First-principles data

At the r2SCAN level, Mn4Co8ZnIn3 in Pm-3m (+1% biaxial strain in the (110) plane) (remark: doubtful) shows an energy relative to the unstrained cell of 2.085 meV/atom and a mean in-plane stress, positive in tension of 2.468 GPa.
According to AFQMC, KBaP in F-43m has a cohesive energy of 2.903 eV/atom.
According to r²SCAN + spin-orbit coupling, Cu$_{2}$WO$_{4}$ in P$\bar{1}$ (remark: The undoped crystal's own electrons and holes change the coefficient by 10 μV/K or more up to 10¹⁹ per cm³ at 900 K, and the second set's often at heavier doping and lower temperature too. Those values, of which some even have their sign reversed, hang on the gap, and on giving electrons and holes the same relaxation time. r2SCAN usually makes a gap too narrow. HSE06 gives these bands a gap of 2.29 eV; The holes are so heavy that they may hop rather than move in bands, which the calculation assumes) has a undoped conductivity over relaxation time (600 K) of 4.8e-05 ×10¹⁸ per Ω m s and a undoped conductivity over relaxation time (900 K) of 0.0036 ×10¹⁸ per Ω m s.
At the HSE06 level, 3C-GeC shows a computed band gap of 2.39 eV.